Computed values

| Crystal | Symmetry | Method | Result |
|---|---|---|---|
| In2Al4N3Sb3 | P3m1 | r2SCAN+rVV10 | unit cell volume 223.5 Å³; number of formula units Z 1 |
| BaRhSbF | P4/nmm | PBEsol | cell volume (Z = 2) 176.9 Å³ |
| MoCu | Pmma | OFR2 | unit cell volume (4 atoms) 53.86 Å³; volume per atom 13.47 Å³ |
| SrHOF | P63mc | r2SCAN | unit cell volume (Z = 2) 106.3 Å³ |